DFT results

formula  space group  case  functional  remark  result
Y$_2$Fe$_3$Al$_9$  Cmcm  -  r2SCAN meta-GGA  -  PDOS(E$_F$) of yttrium 4d orbitals per eV per atom of Y 0.54; PDOS(E$_F$) of iron 3d orbitals per eV per atom of Fe 1.10; PDOS(E$_F$) of aluminum 3p orbitals per eV per atom of Al 0.19
Ca$_2$HgSe$_3$  Cc  -  ensemble Monte Carlo (on r2SCAN's valleys corrected by HSE06)  -  electron v$_d$,max 1.02 10⁷ cm/s; field strength at which the electron drift velocity rises to 90% of its maximum 77 kV/cm; μ$_e$ along the field (Monte Carlo) 150 cm2/V·s; ensemble-averaged electron energy at a field strength of 100 kV/cm 0.176 eV; electron ⟨v⟩ over the first 50 nm travelled at F = 100 kV/cm 1.06 10⁷ cm/s; v$_{drift}$ (electrons, F = 100 kV/cm) 1.02 10⁷ cm/s
amorphous Ge1O1.45N0.36 on GaN  -  -  r2SCAN with hybrid band edges  a learned potential made the glass; this method failed a lab check: barrier for electrons  CBO (Ge$_1$O$_{1.45}$N$_{0.36}$ relative to GaN) 0.896 eV
HgZnI$_2$  I$\bar{4}$m2  -  r2SCAN meta-GGA  -  cell volume per atom 38.0 A^3/atom
2D heterostructure PtSeS/MoS$_2$  -  -  r2SCAN+rVV10  -  interlayer adhesion energy 16.2 meV Å⁻²; interlayer spacing 3.33 Å; interface dipole 0.0519 eV
SnSTe  P-3m1  -  rVV10  -  min. optical phonon freq. at Γ (imag. as negative) 24.81 1/cm
Cr$_6$Ni$_{16}$Si$_7$ G phase  -  -  r2SCAN meta-GGA  -  ħω_p 2.03 eV; rms electron group velocity at E$_F$ 1.76 ×10⁵ m/s; resistivity–mean free path product (ρλ) 23.8 ×10⁻¹⁶ Ω m²; transport spin polarization P$_t$ -2 %
NaTa3O8  Ibam  -  r2SCAN meta-GGA  -  dimensionless Fröhlich parameter α (electrons) 2.68; large electron polaron binding energy 200.3 meV; m$_p$* (large electron polaron) 2.221 m0; Fröhlich α$_h$ 3.20; E$_b$ of the large hole polaron 244.3 meV; high-frequency dielectric constant ε$_∞$ used in the polaron model 5.18
12R-Ba4CeMn3O12  -  -  r2SCAN+U  -  phonon free energy at 50 K 58 meV atom⁻¹; phonon free energy at 100 K 55 meV atom⁻¹; phonon free energy at 200 K 43 meV atom⁻¹; phonon free energy at 298 K 23 meV atom⁻¹; phonon free energy at 600 K -76 meV atom⁻¹; phonon free energy at 1000 K -263 meV atom⁻¹
AgCdAlTe$_3$  Cm  -  r2SCAN meta-GGA  -  phononic thermal conductivity κ$_{ph}$ parallel to the crystallographic a axis at 300 K from the BTE at the r2SCAN level 1.90 W/(m·K); phonon thermal conductivity along b at 300 K from r²SCAN Boltzmann transport calculations 2.29 W/(m·K); c-axis lattice thermal conductivity at 300 K from the Boltzmann transport equation with r2SCAN 1.88 W/(m·K); phonon mean-free-path at a normalised accumulated thermal conductivity of 0.5 at 300 K (Peierls–Boltzmann equation, r²SCAN) 95.7 nm; r2SCAN-BTE orientationally averaged lattice thermal conductivity at 300 K in the isotopically pure limit 2.01 W/(m·K); r2SCAN BTE 4ph share of heat-carrying phonon scattering at T = 300 K 24.4 %
ScWMn$_4$  F$\bar{4}$3m  -  r2SCAN meta-GGA  -  heat of formation 0.08 eV/atom
Al$_3$SbO$_7$  R3m  -  G0W0+BSE  -  binding energy of the first direct exciton 1.210 eV; optical gap (lowest bright exciton) 4.217 eV; BSE refractive index at 589 nm 1.784
Ho$_4$Ni$_{11}$In$_{20}$  C2/m  -  r2SCAN meta-GGA  -  average Bader charge of Ho 1.50 e; average Bader charge of Ni -0.59 e; average Bader charge of In 0.02 e
BaAgScSe$_3$  Cmcm  absolute temperature 300 K  r2SCAN+rVV10  -  ω at 50% κ$_{ph}$ accumulation (100 nm grains) 47 1/cm; ω at 90% κ$_{ph}$ accumulation (100 nm grains) 145 1/cm
YNiIn$_6$  P4/mmm  -  r2SCAN meta-GGA  -  average volume of yttrium atoms by Bader partitioning 20.4 Å3; average volume of nickel atoms by Bader partitioning 15.9 Å3; average volume of indium atoms by Bader partitioning 25.5 Å3
Y$_2$Cu$_7$In$_3$  P2/m  -  r2SCAN meta-GGA  -  occupation n_5p per In atom 2.7; DOS-weighted average of E − E$_F$ over occupied In 5p states -3.06 eV
Ba$_2$SrCaSb$_2$O  Immm  electron carriers  r2SCAN + spin-orbit coupling  The undoped crystal's own electrons and holes change the coefficient by 10 μV/K or more up to 10¹⁸ per cm³ at 900 K, and the second set's often at heavier doping and lower temperature too. Those values hang on the gap, and on giving electrons and holes the same relaxation time. r2SCAN usually makes a gap too narrow. HSE06 gives these bands a gap of 0.76 eV  Seebeck coefficient S at T = 300 K and doping concentration 1e+18 cm⁻³ -324 μV/K; Seebeck coefficient S at T = 300 K and doping concentration 1e+19 cm⁻³ -146 μV/K; Seebeck coefficient S at T = 300 K and doping concentration 1e+20 cm⁻³ -43 μV/K
AgScSO5  C2/c  -  r2SCAN meta-GGA  without LO-TO splitting  maximum zone-center phonon frequency (no LO-TO splitting) 1126 1/cm
hexagonal WN(10$\bar{1}$2) on h-YInO$_3$(10$\bar{1}$0)  -  -  r2SCAN+rVV10  this method failed a lab check: work of separation  separation work 2.87 J/m²
HfTiPdAg  P4mm  -  r2SCAN meta-GGA  -  density of states at the Fermi level with spin-orbit coupling 0.51 per eV per atom
ZnSn3O4  Pmm2  -  rVV10  -  min. optical phonon freq. at Γ (imag. as negative) 63.82 1/cm
I4mm BaSrTi2O6(110) [perovskite (100)] on Cmce Bi2TeO6(010)  -  -  r2SCAN+rVV10  -  separation work 1.65 J/m²; shortest film–substrate distance 1.97 Å; interface dipole -0.579 eV
MgSn$_2$Sb$_2$  Cmc2$_1$  -  r2SCAN+rVV10  -  rigidity modulus 14.6 GPa; Young's modulus E 38.7 GPa; Poisson's ratio ν 0.32; volumetric mass density 5.89 g cm⁻³; bulk modulus −V(∂P/∂V) 32.7 GPa; A^U 1.6
YInS3  R-3  -  r2SCAN meta-GGA  -  principal EFG component V$_{zz}$ at the S site -6.60 ×10²¹ V/m²; EFG asymmetry (S) 0.71; S quadrupolar coupling constant C$_Q$ (absolute value) 11.1 MHz; position of the highest-frequency peak in the sulfur NQR spectrum 5.98 MHz